First-principles data

| Formula | Symmetry | Functional | Raman shift of the most intense peak [cm-1] | Raman efficiency of the most intense line above 50 cm⁻¹ [10⁻⁹ per cm and steradian] | Combined scattering efficiency of all Raman peaks above 50 cm⁻¹ (longitudinal optical phonons omitted) [10⁻⁹ per cm and steradian] | Contribution of the strongest Raman mode to the total peak area above 50 cm⁻¹ (without longitudinal optical modes) [%] | Maximum phonon frequency ω$_{max}$ at the Gamma point (no NAC) [cm-1] |
|---|---|---|---|---|---|---|---|
| SbF3 | P212121 | r2SCAN+rVV10 | 492 | 247.6 | 554.1 | 45 | 586 |
| orthorhombic Rb$_{2}$Cu$_{2}$ZrSe$_{4}$ | No. 21 | r2SCAN+rVV10 | 229 | 814.1 | 2056.2 | 40 | 297 |